formula & space group & method & result \\
\hline
Ca8CuN2 & C2/m & r²SCAN & elastic constant (C11) 61.7 GPa; elastic constant (C12) 13.3 GPa; elastic constant (C13) 21.3 GPa; elastic constant (C22) 69.2 GPa; elastic constant (C23) 14.5 GPa; elastic constant (C33) 58.9 GPa \\
C8H9Cl2NO4 & P-1, triclinic & r2SCAN+rVV10 & elastic constant (C24) 0.0 GPa; elastic constant (C25) -0.7 GPa; elastic constant (C26) 3.7 GPa; elastic constant (C34) -3.6 GPa; elastic constant (C35) 2.5 GPa; elastic constant (C36) 1.9 GPa \\